Calculations on CaY2In9 [P4/mmm] with r²SCAN yield an electronic density of states at the Fermi level N(E_F) of 0.47 per eV per atom.
With r²SCAN, we obtain for IrCoYGe2 [I-4m2] an electronic density of states at the Fermi level N(E_F) of 0.47 per eV per atom.
With r²SCAN, we obtain for Ni2Ca3As3 [Cmcm] an electronic density of states at the Fermi level N(E_F) of 0.46 per eV per atom.
Calculations on Pt12Ni3W [P4/mmm] with r²SCAN yield an electronic density of states at the Fermi level N(E_F) of 1.00 per eV per atom.
With r²SCAN, we obtain for Zn3NaRb4F12 [Im-3m] an electronic density of states at the Fermi level N(E_F) of 0.32 per eV per atom.
Calculations on CuSmSb2 [P4/nmm] with r²SCAN yield an electronic density of states at the Fermi level N(E_F) of 0.29 per eV per atom.
Calculations on Sr2Pd3Zn5 [Ibam] with r²SCAN yield an electronic density of states at the Fermi level N(E_F) of 0.42 per eV per atom.
With r²SCAN, we obtain for AgPtSrBa [F-43m] an electronic density of states at the Fermi level N(E_F) of 0.55 per eV per atom.
Calculations on Rh2Zr3Si4 [C2/m] with r²SCAN yield an electronic density of states at the Fermi level N(E_F) of 0.38 per eV per atom.
With r²SCAN, we obtain for Tc5CrTi4 [P4/mmm] an electronic density of states at the Fermi level N(E_F) of 0.76 per eV per atom.
Calculations on SnZn3Au4La2 [P-4m2] with r²SCAN yield an electronic density of states at the Fermi level N(E_F) of 0.52 per eV per atom.
With r²SCAN, we obtain for Ca2MgAu2Al3 [Cm] an electronic density of states at the Fermi level N(E_F) of 0.38 per eV per atom.
With r²SCAN, we obtain for Ni3CrLa2As4 [P-4m2] an electronic density of states at the Fermi level N(E_F) of 0.41 per eV per atom.
With r²SCAN, we obtain for Al4InPd3La2 [P-4m2] an electronic density of states at the Fermi level N(E_F) of 0.59 per eV per atom.
Calculations on Sn7Pd4Sr3 [C2/m] with r²SCAN yield an electronic density of states at the Fermi level N(E_F) of 0.42 per eV per atom.
With r²SCAN, we obtain for ZnIr4Nb5 [P4/mmm] an electronic density of states at the Fermi level N(E_F) of 0.79 per eV per atom.